Simulation summary

[G0W0@r2SCAN] Sb2Se5Sn2 (P-3m1, No. 164): electrons' onset of fast impact ionisation by G0W0 = 3.13 eV, computed band gap by G0W0, as the ionisation rates use it = 0.42 eV, holes' onset of fast impact ionisation by G0W0 = 3.1 eV, lifetime of electrons 15 eV above the conduction bottom by G0W0 = 0.44 fs